Mg5Zn2O7 [No. 71] by DFT-r2SCAN => cell volume (28 atoms) 263.1 Å³